With r²SCAN, we obtain for Ba₃Sc₂NbO₉ (space group No. 164) (remark: metallic, and in good metals electrons carry most of the heat) a ratio of bulk to shear moduli (K/G) of 1.75, a compressional wave velocity of 6.69 km/s, a transverse acoustic velocity of 3.81 km/s, a Debye-averaged speed of sound of 4.24 km/s, a Debye temp. of 521 K and a minimum lattice thermal conductivity of 1.4 W/mK. Calculations on aluminum arsenate (AlAsO₄) (space group No. 65) with r2SCAN + SOC yield a valence-band spin splitting of 0.00 meV, a valence-band spin-splitting coefficient α of 0.00 eV Å, a conduction-band spin splitting of 0.00 meV and a SOC-induced spin-splitting parameter α (conduction band) of 0.00 eV Å. Calculations on C₁₄H₆Cl₂F₄N₆ (space group No. 14) with r2SCAN+rVV10 shifted to the HSE06 gap yield a refractive index n (λ → ∞) of 2.01, an ε∞ of 4.05, an index of refraction at 589 nm of 2.35, a static electronic birefringence of 0.619, a Δn(589 nm) of 1.045 and a photon energy at which the direct absorption coefficient reaches 1 μm⁻¹ of 2.66 eV. With r²SCAN, we obtain for LaAgW2O8 (space group C2/m) a modulus of hydrostatic compression of 93.8 GPa.